DFT results

- Ag$_{2}$CuAsS$_{4}$ (space group I-4): r2SCAN unit cell volume 335.7 Å³, number of formula units Z 2
- Rh$_{11}$PdNi$_{2}$B$_{6}$ (space group Cm): PBE volume of the unit cell (40 atoms) 460.0 Å³
- dicalcium nitride (space group R-3m): HSE06+D3(BJ) cell volume (hexagonal axes, 9 atoms) 203.0 Å³
- HfBi (space group Cmcm): r2SCAN cell volume V 589.2 Å³, number of formula units Z 12
- Bi$_{2}$Sb$_{2}$Ga$_{2}$Te$_{9}$ (space group C2/m): rVV10 volume of the conventional unit cell (Z = 2) 997.3 Å³
- CoAg$_{2}$Sn$_{2}$ (space group P-6m2): PBEsol volume of the unit cell (5 atoms) 91.56 Å³
- β-silver iodide: PBEsol volume of the unit cell (4 atoms) 134.0 Å³
- Ba$_{2}$RuNbO$_{6}$ (space group P4/mmm): r2SCAN unit cell volume 134.0 Å³, number of formula units Z 1
- KSmS$_{2}$ (space group R-3m): PBEsol volume of the unit cell (hexagonal axes) 315.2 Å³, number of atoms in the cell 12
- Zr$_{2}$Zn$_{3}$ (space group Fdd2): PET-OMAD-S (machine-learned potential) unit cell volume 685.9 Å³, number of formula units Z 8
- ThPd2 (space group I4/mmm): PBE unit cell volume 254.6 Å³, number of formula units Z 4
- palladium monosilicide (space group P2$_{1}$3): PBEsol volume of the unit cell (Z = 4) 112.7 Å³